Calculated properties

Calculations on W3Pb (space group Pm-3n) with LDA yield a volume of the unit cell of 133.1 Å³ and a number of atoms in the cell of 8.
Calculations on hexagonal cadmium(II) telluride (space group P6_3mc, hexagonal) with PBEsol+D3 yield a volume of the unit cell (Z = 2) of 133.5 Å³.
Calculations on HgSnSe (space group C2/m, monoclinic) with r2SCAN yield a volume of the unit cell of 332.8 Å³ and a number of atoms in the cell of 12.
Calculations on BaAg2Ge2 (space group I4/mmm, tetragonal) with PET-MAD-S 1.6 (machine-learned potential) yield a volume of the unit cell (10 atoms) of 228.4 Å³ and a volume per atom of 22.84 Å³.